First-principles data

## InTe (indium(II) telluride) (space group P6$_{3}$/mmc, #194)
r2SCAN+rVV10 results
real part of the relative permittivity at 633 nm: 10
imaginary permittivity ε″ at 633 nm: 8.0

## Sr2Rh3AuBi4 (space group P-4m2)
r2SCAN+rVV10 results
real part of the relative permittivity at 633 nm: -3.7
imaginary permittivity ε″ at 633 nm: 12